| Crystal | Symmetry | Method | Remark | Result |
|---|---|---|---|---|
| film of P-3m1 MgCl2(0001) on R-3m GaGeTe(0001) | - | r²SCAN+rVV10 | - | work of separation 0.174 J/m^2; shortest nearest-neighbour distance across the interface 3.78 Å; interfacial dipole energy -0.0584 eV |
| Ag2In | C2/c | DFT (r2SCAN) | - | electronic density of states at the Fermi level N(EF) 0.29 per eV per atom |
| monoclinic Ti4W2Al3C3 | C2/c, monoclinic | DFT (r2SCAN) | - | bulk modulus 180 GPa |
| Ti2Pd3Pt3 | P63/mmc | DFT (r2SCAN) | metallic, and in good metals electrons carry most of the heat | electron thermal conductivity ke at 300 K (WF law) 19 W/mK; Pugh's ductility index (B/G) 2.21; longitudinal wave velocity 5.13 km s⁻¹; sound velocity vT (shear mode) 2.73 km s⁻¹; mean sound velocity vm 3.05 km s⁻¹; Debye temperature TD 369 K; lower limit of lattice thermal conductivity 0.97 W/mK |